First-principles data

In2CuGa3O6 (space group C2/m)
functional: MACE-MPA-0 (machine-learned potential)
cell volume (Z = 2): 304.4 Å³

orthorhombic La2O5Se (space group Aem2)
functional: r²SCAN+D3(BJ)
unit cell volume: 1057 Å³
number of atoms in the cell: 64

orthorhombic CoNi9 (space group Cmc21)
functional: DFT (r2SCAN)
cell volume V (40 atoms): 424.4 Å³
volume per atom: 10.61 Å³

tetragonal CdMgTe2 (space group I-42d)
functional: DFT-LDA
unit-cell volume: 528.3 Å³
number of formula units Z: 4

tetragonal Cu2O2Pb (space group I41/amd)
functional: DFT (r2SCAN)
volume of the conventional unit cell (Z = 4): 300.2 Å³

orthorhombic CuGaMo2 (space group Pmmm)
functional: DFT (r2SCAN)
unit cell volume (4 atoms): 57.28 Å³

tetragonal AgAsIn2Te2 (space group I-4m2)
functional: PET-OMat-S+D3(BJ) (machine-learned potential)
conventional cell volume (Z = 2): 380.8 Å³
volume per atom: 31.74 Å³

ZrGeO4 (space group I-4m2)
functional: DFT (PBEsol)
volume of the conventional unit cell: 149.3 Å³
number of atoms in the cell: 12